According to r²SCAN, Cr<sub>2</sub>ErSi<sub>2</sub> (I4/mmm) (remark: 4f moments left out) has a d ln M/d ln V of 1.15 and a hydrostatic bulk modulus of 104 GPa.
At the r²SCAN level, Sn<sub>2</sub>Pd<sub>9</sub>Cr (P4/mmm) shows a d ln M/d ln V of 0.69 and a hydrostatic bulk modulus of 166 GPa.
According to r²SCAN, LaBaSi (Pnma) has a d ln M/d ln V of 1.39 and a hydrostatic bulk modulus of 35.2 GPa.
At the r²SCAN level, Sr3Ca4Ag (P4/mmm) shows a d ln M/d ln V of 1.97 and a hydrostatic bulk modulus of 17.2 GPa.
According to r²SCAN, Ni<sub>2</sub>Co<sub>5</sub> (C2/m) has a d ln M/d ln V of 0.45 and a hydrostatic bulk modulus of 222 GPa.
At the r²SCAN+U level, Mn<sub>7</sub>CuLa<sub>8</sub>O<sub>24</sub> (Pm-3m) shows a d ln M/d ln V of 0.32 and a hydrostatic bulk modulus of 189 GPa.
According to r²SCAN, SnAlLa<sub>2</sub> (P2<sub>1</sub>/m) has a d ln M/d ln V of 0.12 and a hydrostatic bulk modulus of 55.3 GPa.
According to r²SCAN, ErFe2Ge2 (#139) (remark: 4f moments left out) has a d ln M/d ln V of 0.56 and a hydrostatic bulk modulus of 119 GPa.
According to r²SCAN, Pd<sub>4</sub>FeCr (P4/mmm) has a d ln M/d ln V of 0.53 and a hydrostatic bulk modulus of 166 GPa.
At the r²SCAN level, HgTi (P4/mmm) shows a d ln M/d ln V of 1.00 and a hydrostatic bulk modulus of 113 GPa.
According to r²SCAN, TiMnCo2Ir2Ga2 (P-4m2) has a d ln M/d ln V of 0.99 and a hydrostatic bulk modulus of 205 GPa.
According to r²SCAN+U, SrCrSnP<sub>3</sub>O<sub>12</sub> (R-3) has a d ln M/d ln V of -0.02 and a hydrostatic bulk modulus of 51.7 GPa.
According to r²SCAN, Ti3Nb3Sb2 (Pmm2) has a d ln M/d ln V of 7.91 and a hydrostatic bulk modulus of 147 GPa.
According to r²SCAN, Mg4ZrAu5 (P4/mmm) has a d ln M/d ln V of 0.08 and a hydrostatic bulk modulus of 98.6 GPa.
At the r²SCAN level, La5Sn3Br (P63/mcm) shows a d ln M/d ln V of 0.25 and a hydrostatic bulk modulus of 52.8 GPa.
At the r²SCAN level, ScZnSr<sub>2</sub>O<sub>5</sub> (Cmc2<sub>1</sub>) shows a d ln M/d ln V of 0.23 and a hydrostatic bulk modulus of 110 GPa.